DFT results

1. Ga<sub>3</sub>IrEu (I4mm): DFT (r2SCAN) largest atomic magnetic moment 6.75 Bohr magnetons, saturation magnetisation μ_0M_s 0.00 T, abs(P(E<sub>F</sub>)) 0.0 %, energy of the lowest non-ferromagnetic order relative to the ferromagnetic state -10 meV per magnetic atom